{"formula": "CuAu(101) on Al2O3(0001) (corundum structure)", "xc": "r2SCAN+rVV10 with HSE06 band edges", "electron barrier [eV]": 5.01}
{"formula": "Ho (10-10)/CaGe2O5 (10-1) stack, fit 3", "xc": "r2SCAN+rVV10 with HSE06 band edges", "remark": "this method failed a lab check: a barrier's change between two metals on one substrate; 4f levels left out", "electron barrier [eV]": 0.819, "hole barrier [eV]": 3.85}
{"formula": "hexagonal Co (10-10)/BeTe (110) stack", "xc": "r2SCAN+rVV10 with HSE06 band edges", "remark": "this method failed a lab check: a barrier's change between two metals on one substrate", "electron barrier [eV]": 1.26, "hole barrier [eV]": 1.13}
{"formula": "ZrSiTe/single-layer MoSe2", "xc": "r2SCAN+rVV10 with HSE06 band edges", "remark": "this method failed a lab check: a barrier's change between two contacts, against spectra", "electron barrier [eV]": 1.135, "hole barrier [eV]": 0.67}